SrCaN (space group C2/m) | r2SCAN+rVV10 (remark: metallic, and in good metals electrons carry most of the heat) | electronic part of the thermal conductivity (WF law, r2SCAN, 300 K): 74 W m⁻¹ K⁻¹ | bulk-to-shear modulus ratio: 2.45 | longitudinal wave speed cL: 4.07 km s⁻¹ | S-wave velocity VS: 2.09 km s⁻¹ | mean sound velocity vm: 2.35 km s⁻¹ | ΘD: 234 K | minimal lattice thermal conductivity (k_min): 0.52 W m⁻¹ K⁻¹
Sc3AgGa5 (space group P-62m) | r2SCAN (remark: metallic, and in good metals electrons carry most of the heat) | electronic heat conductivity λe at room temperature by the Wiedemann–Franz–Lorenz law: 11 W m⁻¹ K⁻¹ | bulk-to-shear modulus ratio: 1.82 | longitudinal wave speed cL: 5.13 km s⁻¹ | S-wave velocity VS: 2.89 km s⁻¹ | mean sound velocity vm: 3.21 km s⁻¹ | ΘD: 367 K | minimal lattice thermal conductivity (k_min): 0.89 W m⁻¹ K⁻¹